When Ca2TiPt4Ge3 (P-4m2) is calculated with r²SCAN, the reflectance (λ = 450 nm) is 47 %, the reflectance (λ = 550 nm) is 51 %, the reflectance (λ = 633 nm) is 48 % and the reflectance (λ = 650 nm) is 47 %.

We ran r²SCAN on BaCa2Zn2Ge2 (R-3m) and found that its reflectance (λ = 450 nm) is 50 %, its reflectance (λ = 550 nm) is 46 %, its reflectance (λ = 633 nm) is 39 % and its reflectance (λ = 650 nm) is 38 %.

When Mg3Rh4Ge (P4/mmm) is calculated with r²SCAN, the reflectance (λ = 450 nm) is 50 %, the reflectance (λ = 550 nm) is 55 %, the reflectance (λ = 633 nm) is 56 % and the reflectance (λ = 650 nm) is 56 %.

When Mg3Zr12Ti (P4/mmm) is calculated with r²SCAN, the reflectance (λ = 450 nm) is 54 %, the reflectance (λ = 550 nm) is 56 %, the reflectance (λ = 633 nm) is 60 % and the reflectance (λ = 650 nm) is 61 %.

When Ti2Rh5P (Pbam) is calculated with r²SCAN, the reflectance (λ = 450 nm) is 60 %, the reflectance (λ = 550 nm) is 55 %, the reflectance (λ = 633 nm) is 54 % and the reflectance (λ = 650 nm) is 54 %.

When Nb2W3Mo (Imma) is calculated with r²SCAN, the reflectance (λ = 450 nm) is 55 %, the reflectance (λ = 550 nm) is 56 %, the reflectance (λ = 633 nm) is 60 % and the reflectance (λ = 650 nm) is 61 %.

We ran r²SCAN on NiCuGa (Cm) and found that its reflectance (λ = 450 nm) is 46 %, its reflectance (λ = 550 nm) is 45 %, its reflectance (λ = 633 nm) is 54 % and its reflectance (λ = 650 nm) is 56 %.

When ScHf2Ga9 (P4/mmm) is calculated with r²SCAN, the reflectance (λ = 450 nm) is 64 %, the reflectance (λ = 550 nm) is 59 %, the reflectance (λ = 633 nm) is 59 % and the reflectance (λ = 650 nm) is 60 %.

We ran r²SCAN on ZrGa (Cmcm) and found that its reflectance (λ = 450 nm) is 43 %, its reflectance (λ = 550 nm) is 40 %, its reflectance (λ = 633 nm) is 47 % and its reflectance (λ = 650 nm) is 47 %.

When AgGaSn3 (C2/m) is calculated with r²SCAN, the reflectance (λ = 450 nm) is 72 %, the reflectance (λ = 550 nm) is 69 %, the reflectance (λ = 633 nm) is 70 % and the reflectance (λ = 650 nm) is 71 %.

When ScHfIrPt (F-43m) is calculated with r²SCAN, the reflectance (λ = 450 nm) is 24 %, the reflectance (λ = 550 nm) is 38 %, the reflectance (λ = 633 nm) is 69 % and the reflectance (λ = 650 nm) is 70 %.

We ran r²SCAN on Sr2Ca2Ni3C5 (C2/m) and found that its reflectance (λ = 450 nm) is 31 %, its reflectance (λ = 550 nm) is 34 %, its reflectance (λ = 633 nm) is 35 % and its reflectance (λ = 650 nm) is 35 %.

We ran r²SCAN on Sc2CoZnC (P4/mmm) and found that its reflectance (λ = 450 nm) is 51 %, its reflectance (λ = 550 nm) is 45 %, its reflectance (λ = 633 nm) is 41 % and its reflectance (λ = 650 nm) is 42 %.

We ran r²SCAN+rVV10 on PdBiSb (F-43m) and found that its reflectance (λ = 450 nm) is 69 %, its reflectance (λ = 550 nm) is 65 %, its reflectance (λ = 633 nm) is 58 % and its reflectance (λ = 650 nm) is 61 %.

We ran r²SCAN on Ag5Au2Ga2 (C2/m) and found that its reflectance (λ = 450 nm) is 62 %, its reflectance (λ = 550 nm) is 76 %, its reflectance (λ = 633 nm) is 79 % and its reflectance (λ = 650 nm) is 79 %.

We ran r²SCAN on Zr2Cu2P3 (C2/m) and found that its reflectance (λ = 450 nm) is 44 %, its reflectance (λ = 550 nm) is 46 %, its reflectance (λ = 633 nm) is 47 % and its reflectance (λ = 650 nm) is 47 %.

We ran r²SCAN on Y2ZrIn3 (P4/mmm) and found that its reflectance (λ = 450 nm) is 48 %, its reflectance (λ = 550 nm) is 50 %, its reflectance (λ = 633 nm) is 50 % and its reflectance (λ = 650 nm) is 50 %.

We ran r²SCAN on Sc3Ni4Ge4 (Immm) and found that its reflectance (λ = 450 nm) is 49 %, its reflectance (λ = 550 nm) is 51 %, its reflectance (λ = 633 nm) is 50 % and its reflectance (λ = 650 nm) is 50 %.

When Ta5NbW6 (Immm) is calculated with r²SCAN, the reflectance (λ = 450 nm) is 49 %, the reflectance (λ = 550 nm) is 48 %, the reflectance (λ = 633 nm) is 54 % and the reflectance (λ = 650 nm) is 57 %.

We ran r²SCAN on Cr3Fe3GeAs2 (P-62m) and found that its reflectance (λ = 450 nm) is 44 %, its reflectance (λ = 550 nm) is 44 %, its reflectance (λ = 633 nm) is 45 % and its reflectance (λ = 650 nm) is 46 %.

We ran r²SCAN on SrPdAl3 (Pnma) and found that its reflectance (λ = 450 nm) is 55 %, its reflectance (λ = 550 nm) is 54 %, its reflectance (λ = 633 nm) is 53 % and its reflectance (λ = 650 nm) is 53 %.

We ran r²SCAN on BaNiSi2 (Pmmn) and found that its reflectance (λ = 450 nm) is 42 %, its reflectance (λ = 550 nm) is 42 %, its reflectance (λ = 633 nm) is 45 % and its reflectance (λ = 650 nm) is 44 %.